## Pd₂InO₄ (I4₁/a)
r2SCAN results
remark: without scattering by electrons; metallic, and in good metals electrons carry most of the heat; the lattice part leaves out scattering by electrons, so may be too high
phononic thermal conductivity κ_ph parallel to the crystallographic a axis at 300 K from the BTE at the r2SCAN level: 7.07 W/m-K
b-axis κ_l at T = 300 K obtained by solving the BTE with the r²SCAN functional: 7.07 W/m-K
c-axis lattice thermal conductivity at 300 K from the Boltzmann transport equation with r2SCAN: 4.82 W/m-K
κ_L (avg., isotopically pure, 300 K, r2SCAN-BTE): 6.43 W/m-K
largest principal value of the r2SCAN BTE lattice thermal conductivity tensor at 300 K: 7.07 W/m-K

## Mn₂GaB₂ (R3̄m)
BEEF-vdW results
ΔH_f: -0.29 eV/atom

## MgTi₂Pt₃ (Cmmm)
r2SCAN results
product of resistivity and electron mean free path along the least favourable axis: 29.4 ×10⁻¹⁶ Ω m²

## TaWRu₄In₂ (R3̄m), 1 + 1 superlattice
r2SCAN results
ΔH_f: -0.16 eV/atom

## Y₃CuO₆ (P1̄), C_{O} center, site 2i at 0.15 0.29 0.39, in equilibrium with the phases into which the crystal would decompose
r²SCAN with HSE06 band edges results
remark: further charges may be stable
defect formation energy ΔH_D,q (q = +2, E_F = E_V): 6.14 eV
defect formation energy ΔH_D,q (q = +1, E_F = E_V): 7.57 eV

## C₂H₈BiGeNS₄ (P2₁)
HSE06 results
computed VBM–CBM gap: 2.84 eV

## Sr₂NiO₃Cl, (100) film, about 8 Å thick, with V for the outermost Ni
LDA results
magnetic moment: 0.21 Bohr magnetons per atom

## ScIn₂ (Pnma)
r2SCAN results
product of resistivity and electron mean free path along the least favourable axis: 24.6 ×10⁻¹⁶ Ω m²